Calculated properties

With GGA-PBEsol, we obtain for tetragonal Al3Co2Cu (space group I4/mmm, #139) a cell volume (24 atoms) of 282.3 Å³ and a volume per atom of 11.76 Å³.
Calculations on orthorhombic Ni2TiZr2Si3 (space group Cmc21, #36) with MACE-MPA-0 (machine-learned potential) yield a cell volume of 481.3 Å³ and a number of atoms in the cell of 32.
With LDA, we obtain for cubic Cr3Ge (space group Pm-3m, #221) a cell volume (Z = 1) of 45.59 Å³.
Calculations on Mg2BeAs2 (space group P-4m2) with r²SCAN yield a cell volume (Z = 1) of 99.90 Å³.
Calculations on triclinic WAu2SiTe5 (space group P-1, #2) with r²SCAN+rVV10 yield a cell volume (36 atoms) of 1010 Å³ and a volume per atom of 28.05 Å³.
Calculations on orthorhombic Bi2InZr2Hf4 (space group Amm2, #38) with HSE yield a cell volume (Z = 2) of 415.0 Å³.
Calculations on cubic ordered Si0.5Ge0.5O2 (space group F-43m, #216) with rigid-ion Morse (force field) yield a cell volume (24 atoms) of 452.7 Å³.
Calculations on cubic Co2Nb (space group Fd-3m, #227) with MACE-MPA-0 (machine-learned potential) yield a cell volume of 306.3 Å³, a number of atoms in the cell of 24 and a volume per atom of 12.76 Å³.
Calculations on monoclinic FeOI (space group P2/c, #13) with LDA yield a cell volume (Z = 2) of 110.2 Å³.
Calculations on monoclinic ordered InP0.25As0.5Sb0.25 (space group Pm, #6) with MACE-MPA-0 (machine-learned potential) yield a cell volume (8 atoms) of 243.4 Å³.
With r²SCAN, we obtain for monoclinic WTaGeSi3 (space group Cm, #8) a cell volume of 172.2 Å³, a number of atoms in the cell of 12 and a volume per atom of 14.35 Å³.
With r²SCAN+rVV10, we obtain for monoclinic Al5Ru2Ti (space group Cm, #8) a cell volume (Z = 2) of 237.2 Å³ and a volume per atom of 14.82 Å³.
With r²SCAN, we obtain for hexagonal SnTi2N (space group P63/mmc, #194) a cell volume of 115.7 Å³ and a number of atoms in the cell of 8.
With GGA-PBEsol, we obtain for trigonal PbSn3Cs4Sb4 (space group P3m1, #156) a cell volume (12 atoms) of 483.1 Å³.
Calculations on La2MoO4(Te2O5)(TeO3) (space group Pnma) with r²SCAN+D4 yield a cell volume of 1105 Å³ and a number of formula units Z of 4.
Calculations on fluorite-type PtSn2 (space group Fm-3m) with MACE-MPA-0 (machine-learned potential) yield a cell volume (12 atoms) of 282.2 Å³.
With r²SCAN, we obtain for orthorhombic GaZr3O (space group Cmcm, #63) a cell volume (Z = 4) of 339.0 Å³.
Calculations on rhombohedral AlGa3P3As (space group R3m, #160) with SevenNet-0 (machine-learned potential) yield a cell volume (hexagonal axes) of 515.3 Å³ and a number of formula units Z of 3.
With r²SCAN, we obtain for cubic SnCoSc (space group F-43m, #216) a cell volume (Z = 4) of 240.8 Å³ and a volume per atom of 20.07 Å³.
Calculations on hexagonal Al2Th (space group P6/mmm, #191) with r²SCAN yield a cell volume of 70.35 Å³ and a number of formula units Z of 1.
Calculations on monoclinic LuCd2SbO6 (space group C2/m, #12) with r²SCAN yield a cell volume (20 atoms) of 255.6 Å³.
Calculations on Hf3S3Se2Te (space group P3m1) with r²SCAN+D3(BJ) yield a cell volume of 220.2 Å³ and a number of atoms in the cell of 9.
Calculations on orthorhombic Sc2LaSe4 (space group Cmcm, #63) with r²SCAN yield a cell volume (Z = 4) of 680.7 Å³.
Calculations on cubic Li3Sb (space group Pm-3m, #221) with MACE-MPA-0 (machine-learned potential) yield a cell volume of 74.86 Å³, a number of atoms in the cell of 4 and a volume per atom of 18.72 Å³.